When Nb4Ni5Sn5 in #82 is calculated with r2SCAN meta-GGA, the electron effective mass is 0.86 electron masses.
We ran r2SCAN+rVV10 on Ge3Sb2O9 in P63/m and found that its electron effective mass is 1.20 electron masses.
When La2NiGaO6 in C2/m is calculated with r2SCAN+U, the electron effective mass is 1.70 electron masses.
We ran r2SCAN+U on ZnNiF4 in #15 and found that its electron effective mass is 0.49 electron masses.
We ran r2SCAN+rVV10 on Cs4AuICl2 in #139 and found that its electron effective mass is 1.10 electron masses.
We ran HSE06+D3(BJ) on C32H34N2O2S2 in #2 (under 3 GPa) (remark: doubtful: the cell isn't fully relaxed) and found that its electron effective mass is 1.72 electron masses.
We ran r2SCAN+rVV10 on C2H24Co2N22O8 in #2 and found that its electron effective mass is 38.00 electron masses.
We ran r2SCAN meta-GGA on Rb2U3HfO12 in #166 and found that its electron effective mass is 17.00 electron masses.
When Li2HgSiS3Se in #9 is calculated with DFT (PBEsol), the electron effective mass is 0.18 electron masses.
When GeBi2S4 in #166 is calculated with r2SCAN+rVV10, the electron effective mass is 0.24 electron masses.
When Rb2NaTl3Br6 in #12 is calculated with r2SCAN+rVV10, the electron effective mass is 0.45 electron masses.
When C6H4BrNO3 in #14 (under 2 GPa) is calculated with HSE06+D3, the electron effective mass is 1.82 electron masses.
We ran r2SCAN+rVV10 on TmHBrCl in #186 and found that its electron effective mass is 1.20 electron masses.
When LiHfSbS4 in #74 is calculated with r2SCAN meta-GGA, the electron effective mass is 0.67 electron masses.
We ran r2SCAN meta-GGA on SrZrF6 in #166 and found that its electron effective mass is 9.60 electron masses.
We ran HSE06 hybrid DFT on NaGeO6I in #149 and found that its electron effective mass is 0.52 electron masses.
We ran r2SCAN+rVV10 on RbCdRhCl6 in P312 and found that its electron effective mass is 8.00 electron masses.
When ordered PbS0.2Te0.8 in #166 is calculated with DFT (PBEsol), the electron effective mass is 0.12 electron masses.
When Tl2Cr2AsS6 in #12 is calculated with r2SCAN meta-GGA, the electron effective mass is 2.60 electron masses.
We ran r2SCAN+rVV10 on CsTlGeS3 in #2 and found that its electron effective mass is 1.20 electron masses.
We ran r2SCAN meta-GGA on Li16Ta2ON8 in #148 and found that its electron effective mass is 0.84 electron masses.
When ordered MgS0.5Se0.25Te0.25 in #121 is calculated with DFT (PBEsol), the electron effective mass is 0.24 electron masses.
We ran DFT (PBEsol) on Cs2HgGeSe4 in #121 and found that its electron effective mass is 0.47 electron masses.
We ran r2SCAN+D3(BJ) on Xe in #225 (under 4 GPa) and found that its electron effective mass is 0.44 electron masses.